Calculations on La<sub>2</sub>Ir<sub>3</sub>CuSi<sub>4</sub> (lanthanum iridium copper silicide) (P-4m2, tetragonal) with r2SCAN yield a conventional cell volume of 176.3 Å³, a number of atoms in the cell of 10 and a volume per atom of 17.63 Å³.